At the r2SCAN+rVV10 level, tetragonal BaTe2(100)/hexagonal WSe2(0001) shows a work of separation of 0.285 J/m², a shortest distance across of 3.27 Å and an interface dipole of 0.192 eV.

At the r2SCAN+rVV10 level, Fm-3m KBr(100) on I4/mmm Ca4Bi2O(001), fit 2 shows a work of separation of 0.403 J/m², a shortest distance across of 2.98 Å and an interface dipole of -1.69 eV.

At the r2SCAN+rVV10 level, F-43m GaAs(111)B on Pnma SnSe(100) shows a work of separation of 0.554 J/m², a shortest distance across of 2.34 Å and an interface dipole of 0.605 eV.

According to r2SCAN+rVV10, Im-3m Ta(110) on R-3m KNdS2(10-14) (remark: this method failed a lab check: work of separation) has a work of separation of 1.41 J/m².

According to r2SCAN+rVV10, P63/mmc Zr(10-10) on P63/m Nb3Se4(10-10) has a work of separation of 2.36 J/m², a shortest distance across of 2.63 Å and a contact potential of -1.11 eV.

At the r2SCAN+rVV10 level, body-centered tetragonal In(101)/CrB-type TaB(001) shows a work of separation of 2.54 J/m², a shortest distance across of 2.40 Å and a contact potential of 0.321 eV.

At the r2SCAN+rVV10 level, tetragonal CdSnP2(100)/cubic ZnSe(100), fit 2 shows a work of separation of 2.25 J/m² and a shortest distance across of 2.26 Å.

At the r2SCAN+rVV10 level, rhombohedral As(0001)/bcc W(100), fit 4 shows a work of separation of 3.19 J/m², a shortest distance across of 2.50 Å and a contact potential of -0.129 eV.

At the r2SCAN+rVV10 level, tetragonal Zr9S2(101)/δ-Ni2Si(001) shows a work of separation of 4.32 J/m², a shortest distance across of 2.33 Å and a contact potential of -1.22 eV.

At the r2SCAN+rVV10 level, rhombohedral ZnSnO3(11-20)/monoclinic Zn2V2O7(111) shows a work of separation of 1.78 J/m², a shortest distance across of 1.80 Å and an interface dipole of 0.04 eV.

At the r2SCAN+rVV10 level, the Al-terminated Ti2AlN(0001) (211 MAX structure)–Sr(111) interface shows a work of separation of 1.67 J/m², a contact angle of 0 degrees and a spacing of 2.69 Å.

At the r2SCAN+rVV10 level, tetragonal PdHg(110)/cubic Lu2O3(110) (remark: this method failed a lab check: work of separation) shows a work of separation of 0.92 J/m².

At the r2SCAN+rVV10 level, cementite-type Cr3C(001)/hexagonal Re(10-11) shows a work of separation of 6.81 J/m², a shortest distance across of 2.32 Å and a contact potential of -0.69 eV.

At the r2SCAN+rVV10 level, a bilayer of AgCSO3F3 shows a work of separation of 0.147 J/m², a shear stiffness of 11.8 GPa/nm and a gap between the layers' outermost nuclei of 2.36 Å.

According to r2SCAN+rVV10, cubic FeRh(100)/cubic GaN(100) (remark: this method failed a lab check: work of separation) has a work of separation of 4.41 J/m².

According to r2SCAN+rVV10, trigonal Ta2C(10-10)/tetragonal Co2B(101) has a work of separation of 6.08 J/m², a shortest distance across of 2.24 Å and a contact potential of -0.16 eV.